Calculated properties

According to r²SCAN's bands fitted to HSE06's (with spin-orbit coupling), Mg2Ni3O8 (P63mc) (temperature: 600, bands: hse06, doping: 21) has a HSE06+SOC band gap of the bands used (negative for band overlap) of 2.06 eV.